Crystal & Space group & Functional & Lowest optical phonon at the zone centre (negative if imaginary) [cm⁻¹] & Mean linear thermal expansion coefficient at 300 K [10⁻⁶/K] & Mean Grüneisen parameter at 300 K & Heat capacity at constant pressure at 300 K [J/(mol K)] & Entropy at 298.15 K [J/(mol K)] \\
\hline
Pt-Rh compound PtRh3 & Cmmm & PBEsol & 122.8 & 7.863 & 2.361 & 100.24 & 133.12 \\
Ba-Ca-Bi compound BaCa2Bi2 & P-3m1 & PBEsol & 54.65 & 13.90 & 1.159 & 123.50 & 234.20 \\
SrSc2ZrO6 & P-3m1 & PET-OMAD-S (machine-learned potential) & 67.30 & 7.801 & 1.370 & 200.2 & 209.3 \\
Sc3In2GaN6 (scandium indium gallium nitride) & P2/m & r²SCAN & 89.90 & 10.35 & 2.182 & 244.6 & 240.6 \\